DFT results

We ran DFT-r2SCAN on Ir1 La2 Na1 O6 (space group P21/c) (remark: without LO-TO splitting) and found that its top optical phonon is 680 cm⁻¹. We ran DFT-r2SCAN on Cu1 Ni1 Rh1 Sc1 (space group Pmmm) and found that its elastic constant (C44) is 99.0 GPa, its elastic constant (C55) is 96.3 GPa and its elastic constant (C66) is 83.7 GPa. We ran DFT-r2SCAN on Au1 Fe6 Pd5 (space group Immm) and found that its calculated band gap is 0.0 eV. As measured, SiO2 (C2/c) has a formation enthalpy of -907.6 kJ/mol, or -3.136 eV/atom (coesite, 298 K). When coesite (silica) is calculated with DFT-r2SCAN, the energy of formation is -3.0 eV per atom. When Mg-site Ga (Ga_Mg) in magnesium oxide (space group Fm-3m) is calculated with DFT-HSE06 (remark: shallow levels aren't counted), the highest stable charge is 1 e and the lowest stable charge is -1 e. When Ge1 Se6 Si1 Zn2 (space group R3) is calculated with optB88-vdW+U, the calculated smallest direct gap is 0.335 eV. When Al6 Nb1 V1 (space group P4/mmm) is calculated with DFT-r2SCAN, the energy of formation is -0.4 eV per atom. When a Ga monovacancy (V_Ga) in monoclinic gallium(III) sulfide (space group Cc) (site at 0.16 0.4 0.49, multiplicity 4, Wyckoff letter a) is calculated with r2SCAN with HSE06 band edges (remark: further charges may be stable), the unpaired electrons (charge +2) is 1, the unpaired electrons (charge +1) is 0.00, the unpaired electrons (charge -1) is 0.00 and the unpaired electrons (charge -3) is 0.00. When Ir1 Pt4 (space group I4/m) is calculated with DFT-r2SCAN, the lattice constant a is 6.208 Å, the lattice constant c is 3.921 Å, the density is 21.38 g/cm³, the mean distance to the nearest neighbour is 2.760 Å and the mean distance from Ir to its 12 nearest neighbours is 2.770 Å. When CuSbS2 (Pnma) is measured, the smallest direct gap is 1.6 eV (300 K, optical absorption) and the optical gap is 1.5 eV (surface oxidised to antimony oxide, optical measurements). When copper antimony disulfide (space group Pnma) is calculated with r2SCAN+rVV10, the calculated least direct gap is 1.00 eV and the calculated band gap with spin-orbit coupling is 0.92 eV. When a vacancy of As next to a vacancy of Ga in CuAu-I ordered InGaAs2 (space group P-4m2) (an ordered alloy) is calculated with DFT-HSE06, the transition level above valence band (0/-2) is 0.45 eV and the transition level below conduction band (0/-2) is 0.18 eV. We ran DFT-r2SCAN on CaHf2N3 (space group P63/mmc) and found that its reflectance (450 nm) is 14 %, its reflectance (550 nm) is 19 %, its reflectance (633 nm) is 37 % and its reflectance (650 nm) is 40 %. We ran DFT-r2SCAN on P3 Ta5 (space group Pnma) and found that its energy of formation is -0.8 eV per atom. We ran r2SCAN+rVV10 on Cr2TiTe6 (space group C2/m) and found that its sizes of spin moments (with spin-orbit coupling, Cr) is 2.97 μB and its net spin moment (with spin-orbit coupling) is 5.24 μB per formula unit. We ran DFT-PBEsol on Au1 Mn4 Tb1 (space group F-43m) (remark: not the ground state) and found that its volume is 14 Å³ per atom. When H9 Ir2 Rb3 (space group P63/mmc) is calculated with DFT-r2SCAN, the mean energy to give off all its H2 is 1.22 eV per molecule and the mass that it can give off as H2 is 1.40 %.